Simulation summary

BaSrTi2O6 (No. 107) by PBE => conventional cell volume (20 atoms) 257.0 Å³
Ca2PtAu5Al4 (No. 65) by r²SCAN => cell volume 458.2 Å³, number of atoms in the cell 24
Ba2NH (No. 164) by r²SCAN+rVV10 => unit cell volume (4 atoms) 89.96 Å³, volume per atom 22.49 Å³
NaNpO3 (No. 204) by r²SCAN => conventional cell volume (Z = 8) 564.8 Å³
WZ InP by PBEsol => unit cell volume 103.0 Å³, number of formula units Z 2, volume per atom 25.74 Å³
SrPdAl3 (No. 107) by PBEsol => cell volume V (10 atoms) 205.0 Å³
K2PbSnCl6 (No. 146) by r²SCAN+rVV10+SOC => unit cell volume (hexagonal axes) 941.1 Å³, number of formula units Z 3
ordered Sn0.5Ge0.5F4 (No. 12) by r²SCAN+rVV10 => unit cell volume (20 atoms) 237.3 Å³